Q: What does r²SCAN give for Ir2Zr3 [P-3m1]?
A: The mean net atomic charge of Zr from Bader analysis is 1.59 e and the mean net atomic charge of Ir from Bader analysis is -2.38 e.

Task: estimate the r²SCAN result for Cu2Pt3Ba [P6/mmm].
Answer: 11 component of the elastic stiffness tensor in Voigt notation 220 GPa, 12 component of the elastic stiffness tensor in Voigt notation 97.7 GPa, 13 component of the elastic stiffness tensor in Voigt notation 95.1 GPa, 33 component of the elastic stiffness tensor in Voigt notation 241 GPa and 44 component of the elastic stiffness tensor in Voigt notation 58.7 GPa

Task: estimate the r2SCAN+rVV10 result for Ir2Se2BrCl [Pmm2].
Answer: volume 22.1 Å³ per atom

Q: What does r²SCAN give for In2AuPt [P-3m1]?
A: The bulk resistivity times mean free path along the axis where the product is largest is 18.3 ×10⁻¹⁶ Ω m².